Simulation summary

| formula | space group | system | functional | intragranular κ_lat along the a axis (grain size 100 nm) [W/m-K] | lattice contribution to the thermal conductivity along b within one grain of size 100 nm [W/m-K] | lattice contribution to the thermal conductivity along c within one grain of size 100 nm [W/m-K] |
|---|---|---|---|---|---|---|
| O8Sn3Zn2 | C2/m | T = 300 K | DFT (r2SCAN) | 4.8 | 9.6 | 10 |
| β-AlCaF5 | - | T = 300 K | DFT (r2SCAN) | 1.9 | 2.0 | 3.3 |